Simulation summary

HSE gives Zr2CAs (No. 194) (on the lattice of Ti2CAs) a density of electronic states g(E) within roughly 0.2 eV on either side of the Fermi level of 0.451 states/eV per atom. HSE predicts that Ru2CuAl3 (Cmmm) (at 2.5 GPa) has a density of electronic states g(E) within roughly 0.2 eV on either side of the Fermi level of 0.204 states/eV per atom. BLYP predicts that RhAg4 (I4/m) has a density of electronic states g(E) within roughly 0.2 eV on either side of the Fermi level of 0.507 states/eV per atom. r²SCAN+rVV10 gives ordered TiS1.5Te0.5 (No. 156) (at 2 GPa) a density of electronic states g(E) within roughly 0.2 eV on either side of the Fermi level of 0.317 states/eV per atom.